[DFT-r2SCAN] VAlSi10C12 [P-42m]: total magnetic moment per atom = 0.0 μ_B/atom
[DFT-r2SCAN] FeAuZn [P4/nmm]: total magnetic moment per atom = 0.0 μ_B/atom
[DFT-r2SCAN] VCu [P2_1/m]: total magnetic moment per atom = 0.0 μ_B/atom
[r2SCAN+U+rVV10] C2H12F4N2O2V [P2_1]: total magnetic moment per atom = 0.0 μ_B/atom
[DFT-r2SCAN] AgCu7Sb8F48 [Fm-3m] (remark: the magnetic order is undecided): total magnetic moment per atom = 0.0 μ_B/atom
[DFT-r2SCAN] GaCr2Te4 [Fd-3m]: total magnetic moment per atom = 1.0 μ_B/atom
[r2SCAN+rVV10] InGa3Sb4 [P-421m]: total magnetic moment per atom = 0.0 μ_B/atom
[r2SCAN+rVV10] Mg3SiPN5 [Pna2_1]: total magnetic moment per atom = 0.0 μ_B/atom
[r2SCAN+rVV10] La6Au2NS [P2_1/c]: total magnetic moment per atom = 0.1 μ_B/atom
[r2SCAN+rVV10] RbCoNpSe3 [P2_1/m]: total magnetic moment per atom = 0.0 μ_B/atom
[DFT-HSE06] LaGd7Ni8O16 [P-1] (remark: the magnetic order is undecided): total magnetic moment per atom = 0.2 μ_B/atom
[r2SCAN+U+rVV10] VF2 [Pmmn]: total magnetic moment per atom = 0.0 μ_B/atom
[optPBE-vdW] PtCo3Al [Imm2], on the lattice of PtCu3Al: total magnetic moment per atom = 0.9 μ_B/atom
[r2SCAN+rVV10] LaNiCl [R-3m]: total magnetic moment per atom = 0.0 μ_B/atom
[DFT-r2SCAN] SrIr2Ga3 [P6/mmm]: total magnetic moment per atom = 0.0 μ_B/atom
[r2SCAN+rVV10] HgBeSe2 [I-42d]: total magnetic moment per atom = 0.0 μ_B/atom
[DFT-PBEsol] Co3AgAl3 [I4mm]: total magnetic moment per atom = 0.5 μ_B/atom
[DFT (LDA)] FePd6Co [P4/mmm]: total magnetic moment per atom = 0.9 μ_B/atom
[DFT-r2SCAN] Ti2VNi9 [P4/mmm]: total magnetic moment per atom = 0.1 μ_B/atom
[r2SCAN+U+rVV10] MnI2 [P-3m1]: total magnetic moment per atom = 0.0 μ_B/atom
[DFT-r2SCAN] Co2AuS4 [Fd-3m]: total magnetic moment per atom = 0.0 μ_B/atom
[DFT-r2SCAN] TlInGaPb3 [Pmmn]: total magnetic moment per atom = 0.0 μ_B/atom
[DFT-r2SCAN] Ta2Cr3Fe [R-3m]: total magnetic moment per atom = 0.6 μ_B/atom
[DFT-r2SCAN] NaScGaZr2N5 [R3m]: total magnetic moment per atom = 0.0 μ_B/atom
[DFT-r2SCAN] AgAuV2S4 [P-3m1]: total magnetic moment per atom = 0.0 μ_B/atom
[DFT-r2SCAN] Ti5W4Al2B4C5 [P63/mmc]: total magnetic moment per atom = 0.0 μ_B/atom
[DFT-r2SCAN] YReFe [Imma]: total magnetic moment per atom = 0.0 μ_B/atom
[DFT (LDA)] CoAuCu [P3m1], (11-20) biaxial strain, ε = +1%: total magnetic moment per atom = 0.5 μ_B/atom
[r2SCAN+rVV10] Y3ScO [Pm-3m]: total magnetic moment per atom = 0.0 μ_B/atom
[DFT-r2SCAN] CdCN2 [I-42d]: total magnetic moment per atom = 0.0 μ_B/atom
[r2SCAN+U] Bi2CuF11 [P-1]: total magnetic moment per atom = 0.0 μ_B/atom
[DFT-r2SCAN] Rb2GeF6 [Immm]: total magnetic moment per atom = 0.0 μ_B/atom